Computed values

crystal & space group & method & lowest zone-center optical phonon frequency (negative if imaginary) [cm⁻¹] \\
\hline
CuAl$_5$ & C2/m, No. 12 & DFT-HSE06 & 103.1 \\